Computed values

Crystal; Symmetry; Functional; Result; expt.
AuBaIrSb2; P4/nmm, no. 129; r2SCAN+rVV10; "hull distance 63 meV per atom; cohesion energy 4.55 eV atom⁻¹; density of states at the Fermi level 0.37 per eV per atom; Sommerfeld constant without mass enhancement 4.35 mJ/(mol K²); crystal density 10.51 g/cm^3; energy of formation including the spin-orbit interaction -0.694 eV atom⁻¹"; -
Ge2NbZr2; P4/mbm, no. 127; r2SCAN meta-GGA; "hull distance 17 meV per atom; cohesion energy 5.95 eV atom⁻¹; density of states at the Fermi level 0.38 per eV per atom; Sommerfeld constant without mass enhancement 4.50 mJ/(mol K²); crystal density 7.55 g/cm^3"; -
Mg3PdRh2Sn3; P-62m, no. 189; r2SCAN meta-GGA; "hull distance 67 meV per atom; cohesion energy 3.78 eV atom⁻¹; density of states at the Fermi level 0.21 per eV per atom; Sommerfeld constant without mass enhancement 4.41 mJ/(mol K²); crystal density 7.66 g/cm^3; energy of formation including the spin-orbit interaction -0.457 eV atom⁻¹"; -
O6Pd2Rh; P4_2/mnm, no. 136; r2SCAN meta-GGA; "hull distance 31 meV per atom; cohesion energy 4.00 eV atom⁻¹; density of states at the Fermi level 0.38 per eV per atom; Sommerfeld constant without mass enhancement 8.10 mJ/(mol K²); crystal density 7.14 g/cm^3"; -
La2Au3Ge; Pmm2; r2SCAN meta-GGA; "hull distance 30 meV per atom; cohesion energy 4.57 eV atom⁻¹; density of states at the Fermi level 0.53 per eV per atom; Sommerfeld constant without mass enhancement 7.44 mJ/(mol K²); crystal density 10.85 g/cm^3; energy of formation including the spin-orbit interaction -0.924 eV atom⁻¹"; -
Ba3Rh4Sn16; I4/mmm; r2SCAN meta-GGA; "hull distance 44 meV per atom; cohesion energy 3.92 eV atom⁻¹; density of states at the Fermi level 0.45 per eV per atom; Sommerfeld constant without mass enhancement 24.2 mJ/(mol K²); crystal density 7.21 g/cm^3; energy of formation including the spin-orbit interaction -0.441 eV atom⁻¹"; -
chromium monoboride (CrB); Cmcm, no. 63; r2SCAN meta-GGA; "hull distance 7 meV per atom; cohesion energy 5.26 eV atom⁻¹; density of states at the Fermi level 0.53 per eV per atom; Sommerfeld constant without mass enhancement 2.50 mJ/(mol K²); crystal density 6.31 g/cm^3"; density = 6.1 g/cm³ (orthorhombic, 298 K)
Cr3SiTa2; R-3m, no. 166; r2SCAN meta-GGA; "hull distance 41 meV per atom; cohesion energy 5.44 eV atom⁻¹; density of states at the Fermi level 0.33 per eV per atom; Sommerfeld constant without mass enhancement 4.62 mJ/(mol K²); crystal density 11.12 g/cm^3; energy of formation including the spin-orbit interaction -0.269 eV atom⁻¹"; -
Ag2F8Ru; C2/m, no. 12; r2SCAN meta-GGA; "hull distance 42 meV per atom; cohesion energy 3.40 eV atom⁻¹; density of states at the Fermi level 0.10 per eV per atom; Sommerfeld constant without mass enhancement 2.5 mJ/(mol K²); crystal density 4.72 g/cm^3"; -
Mg2Rh3Sb; Cmmm, no. 65; r2SCAN meta-GGA; "hull distance 53 meV per atom; cohesion energy 4.30 eV atom⁻¹; density of states at the Fermi level 0.40 per eV per atom; Sommerfeld constant without mass enhancement 5.64 mJ/(mol K²); crystal density 8.59 g/cm^3; energy of formation including the spin-orbit interaction -0.578 eV atom⁻¹"; -
AgCCa2Ir; P4/mmm, no. 123; r2SCAN meta-GGA; "hull distance 24 meV per atom; cohesion energy 4.70 eV atom⁻¹; density of states at the Fermi level 0.32 per eV per atom; Sommerfeld constant without mass enhancement 3.75 mJ/(mol K²); crystal density 6.46 g/cm^3; energy of formation including the spin-orbit interaction -0.343 eV atom⁻¹"; -
Ga6In2Zn; P2/m, no. 10; r2SCAN meta-GGA; "hull distance 92 meV per atom; cohesion energy 2.50 eV atom⁻¹; density of states at the Fermi level 0.36 per eV per atom; Sommerfeld constant without mass enhancement 7.56 mJ/(mol K²); crystal density 6.70 g/cm^3"; -
La3FeIn3Ge2; P-62m; r2SCAN meta-GGA; "hull distance 66 meV per atom; cohesion energy 4.13 eV atom⁻¹; density of states at the Fermi level 0.38 per eV per atom; Sommerfeld constant without mass enhancement 8.19 mJ/(mol K²); crystal density 7.16 g/cm^3"; -
FeMg3Pd12; P4/mmm, no. 123; r2SCAN meta-GGA; "hull distance 11 meV per atom; cohesion energy 4.07 eV atom⁻¹; density of states at the Fermi level 0.93 per eV per atom; Sommerfeld constant without mass enhancement 35.0 mJ/(mol K²); crystal density 9.74 g/cm^3"; -
CaRh3Si2; Imma; r2SCAN meta-GGA; "hull distance 0.0 meV per atom; cohesion energy 5.62 eV atom⁻¹; density of states at the Fermi level 0.34 per eV per atom; Sommerfeld constant without mass enhancement 4.86 mJ/(mol K²); crystal density 7.06 g/cm^3"; -
Ag5Ca4Pd2; P2/m, no. 10; r2SCAN meta-GGA; "hull distance 51 meV per atom; cohesion energy 3.19 eV atom⁻¹; density of states at the Fermi level 0.33 per eV per atom; Sommerfeld constant without mass enhancement 8.5 mJ/(mol K²); crystal density 6.03 g/cm^3"; -